compound & space group & theory & net magnetic moment [μB/atom] \\
\hline
orthorhombic Au7 Ga3 Ni2 & Pmmm & DFT (r2SCAN) & 0.00 \\